DFT results

r²SCAN+rVV10 run on monoclinic Mg4Ca3SrSi8O24 [P2], (010) surface plane finished: specific surface energy = 1.24 J/m²
r²SCAN+rVV10 shifted to the HSE06 gap run on monoclinic Cd2PbCs2Se4 [C2/m] finished: refractive index at 7° from [001] at a wavelength of 589 nm = 2.61, refractive index at 589 nm for light polarized almost perpendicular to the bc plane = 2.68, refractive index n_b at 589 nm = 2.70
r²SCAN+D3(BJ) run on Zn3GaAlN4 [Cc] finished: static dielectric constant κ = 7.6
r2SCAN run on orthorhombic IrZrSc2 [Cmcm] finished: average Bader volume of Sc = 13.0 Å³, average Bader volume of Zr = 25.7 Å³, average Bader volume of Ir = 33.2 Å³
PBEsol run on tetragonal lithium tetraselenophosphate (Li3PSe4) [I-42m] finished: static dielectric constant κ = 8.2
r2SCAN run on tetragonal Al2PdY3 [P4/mmm] finished: g(E_F) = 0.36 per eV per atom
r2SCAN run on orthorhombic ZnAg9 [Pmmm] finished: E_f = 0.00 eV atom⁻¹
r2SCAN run on monoclinic iron germanide, (100) surface plane, Ge-terminated, with Fe beneath finished: work function φ = 4.52 eV